Calculated properties

formula  space group  case  theory  result
MgHfZr  I4mm, no. 107  -  a learned potential, harmonic, on a structure that the potential relaxed and DFT didn't  lowest Γ-point optical phonon frequency from a machine-learned potential (negative if imaginary) 126 cm⁻¹; highest Γ-point phonon frequency without LO-TO splitting (machine-learning potential) 221 cm⁻¹; phonon ω_min over cell-doubling q (ML potential, < 0 if imaginary) 46 cm⁻¹; MLIP minimum phonon frequency ω_min (negative if imaginary, otherwise 0) 0 cm⁻¹; upper limit of the phonon spectrum predicted by an ML potential 244 cm⁻¹; average phonon frequency from a machine-learning interatomic potential 149 cm⁻¹
Sr4Ga9Sn14  I-4, no. 82  element: Sr  a learned potential, harmonic, on a structure that the potential relaxed and DFT didn't  lowest Γ-point optical phonon frequency from a machine-learned potential (negative if imaginary) 16 cm⁻¹; highest Γ-point phonon frequency without LO-TO splitting (machine-learning potential) 231 cm⁻¹; phonon ω_min over cell-doubling q (ML potential, < 0 if imaginary) -12 cm⁻¹; upper limit of the phonon spectrum predicted by an ML potential 231 cm⁻¹
LiTiNbO5  I4/m  -  a learned potential, harmonic, on a structure that the potential relaxed and DFT didn't  lowest Γ-point optical phonon frequency from a machine-learned potential (negative if imaginary) -257 cm⁻¹; highest Γ-point phonon frequency without LO-TO splitting (machine-learning potential) 1084 cm⁻¹; phonon ω_min over cell-doubling q (ML potential, < 0 if imaginary) -257 cm⁻¹; MLIP minimum phonon frequency ω_min (negative if imaginary, otherwise 0) -257 cm⁻¹; upper limit of the phonon spectrum predicted by an ML potential 1084 cm⁻¹
BaSn2O5  Cmmm, no. 65  -  PET-MAD, harmonic, on a structure that the potential relaxed and DFT didn't  lowest Γ-point optical phonon frequency from a machine-learned potential (negative if imaginary) 111 cm⁻¹; highest Γ-point phonon frequency without LO-TO splitting (machine-learning potential) 697 cm⁻¹; phonon ω_min over cell-doubling q (ML potential, < 0 if imaginary) 40 cm⁻¹; MLIP minimum phonon frequency ω_min (negative if imaginary, otherwise 0) 0 cm⁻¹; upper limit of the phonon spectrum predicted by an ML potential 783 cm⁻¹; average phonon frequency from a machine-learning interatomic potential 321 cm⁻¹
Zr5Al3C2  Immm  -  PET-MAD, harmonic, on a structure that the potential relaxed and DFT didn't  lowest Γ-point optical phonon frequency from a machine-learned potential (negative if imaginary) 78 cm⁻¹; highest Γ-point phonon frequency without LO-TO splitting (machine-learning potential) 528 cm⁻¹; phonon ω_min over cell-doubling q (ML potential, < 0 if imaginary) -118 cm⁻¹; MLIP minimum phonon frequency ω_min (negative if imaginary, otherwise 0) -118 cm⁻¹; upper limit of the phonon spectrum predicted by an ML potential 576 cm⁻¹
Ag2SiSeS2  Cmc2_1, no. 36  element: Ag  a learned potential, harmonic, on a structure that the potential relaxed and DFT didn't  lowest Γ-point optical phonon frequency from a machine-learned potential (negative if imaginary) 26 cm⁻¹; highest Γ-point phonon frequency without LO-TO splitting (machine-learning potential) 585 cm⁻¹; phonon ω_min over cell-doubling q (ML potential, < 0 if imaginary) 13 cm⁻¹; MLIP minimum phonon frequency ω_min (negative if imaginary, otherwise 0) 0 cm⁻¹; upper limit of the phonon spectrum predicted by an ML potential 620 cm⁻¹; average phonon frequency from a machine-learning interatomic potential 202 cm⁻¹